Simulation summary

We ran r2SCAN with HSE06's opening on a-SiO2/largely crystalline HfO2 with a layer of (Yb,In)O_x, Yb:In = 75:25 (remark: a learned potential made the glass; 4f levels left out) and found that its calculated slab bandgap is 4.523 eV.